First-principles data

Fe₅Ge (P3̄m1) / PBEsol / spin-resolved λ_tr for the minority channel: 0.43